Computed values

- YB₂C₂ in I4/mcm, #140: r2SCAN CIE L* 54, a* value 4, CIELAB b* -8, CIELAB chroma C* 9